MnPt4Zn (P4/mmm, #123) by PET-OMat-S (machine-learned potential) (remark: not the ground state) -> wavenumber of the lowest-lying optical phonon at the Brillouin zone centre (negative if imaginary) 50.24 cm^-1
ScZrMn4 (F-43m) by DFT-HSE06 (remark: doubtful) -> wavenumber of the lowest-lying optical phonon at the Brillouin zone centre (negative if imaginary) 54.10 cm^-1
KAu2 (Imma, #74) by DFT-PBEsol -> wavenumber of the lowest-lying optical phonon at the Brillouin zone centre (negative if imaginary) 39.98 cm^-1
SrAgAsO4 (Cmcm, #63) by DFT-r2SCAN -> wavenumber of the lowest-lying optical phonon at the Brillouin zone centre (negative if imaginary) 32.25 cm^-1
Ti2PtPd3 (Pmm2) by DFT-PBEsol -> wavenumber of the lowest-lying optical phonon at the Brillouin zone centre (negative if imaginary) 68.40 cm^-1, e-ph coupling constant 0.415, electron mean free path λ (300 K) 5.277 nm
K2ZrF6 (potassium zirconium fluoride) (P-62m, #189) by DFT-r2SCAN -> wavenumber of the lowest-lying optical phonon at the Brillouin zone centre (negative if imaginary) 87.87 cm^-1
ScZr2ZnN (P4/mmm) by PET-OMat-S (machine-learned potential) -> wavenumber of the lowest-lying optical phonon at the Brillouin zone centre (negative if imaginary) 128.8 cm^-1
La2PtGa3 (Imm2, #44) by DFT-PBEsol -> wavenumber of the lowest-lying optical phonon at the Brillouin zone centre (negative if imaginary) 56.81 cm^-1
AgSbSn2 (P4/mmm, #123) by DFT-PBEsol -> wavenumber of the lowest-lying optical phonon at the Brillouin zone centre (negative if imaginary) 14.49 cm^-1
Hg2Br3I (Cm, #8), pressurized to 2 GPa by BEEF-vdW -> wavenumber of the lowest-lying optical phonon at the Brillouin zone centre (negative if imaginary) 15.69 cm^-1
Sc2SiGeSe6 (R3, #146) by MACE-MPA-0+D3(BJ) (machine-learned potential) -> wavenumber of the lowest-lying optical phonon at the Brillouin zone centre (negative if imaginary) 69.15 cm^-1
ScSbS2 (P1, #1) by PET-MAD-S 1.6 (machine-learned potential) (remark: doubtful) -> wavenumber of the lowest-lying optical phonon at the Brillouin zone centre (negative if imaginary) 36.95 cm^-1
ZrHfNiSi3 (Amm2, #38) by PET-OMat-S (machine-learned potential) -> wavenumber of the lowest-lying optical phonon at the Brillouin zone centre (negative if imaginary) 121.5 cm^-1
Mg6SeTe5 (R3), +2% biaxial strain in the (10-10) plane by DFT-PBEsol -> wavenumber of the lowest-lying optical phonon at the Brillouin zone centre (negative if imaginary) 39.00 cm^-1
LiAlI4 (lithium aluminum iodide) (I-4, #82) by DFT-HSE06 -> wavenumber of the lowest-lying optical phonon at the Brillouin zone centre (negative if imaginary) 25.26 cm^-1
RbMgSb (P4/nmm, #129), pressurized to 0.5 GPa by DFT-r2SCAN -> wavenumber of the lowest-lying optical phonon at the Brillouin zone centre (negative if imaginary) 64.76 cm^-1, average ε∞ 6.523, n∞ (orientational average) 2.554
LaNi2Si2 (I4/mmm, #139) by DFT-PBEsol -> wavenumber of the lowest-lying optical phonon at the Brillouin zone centre (negative if imaginary) 91.71 cm^-1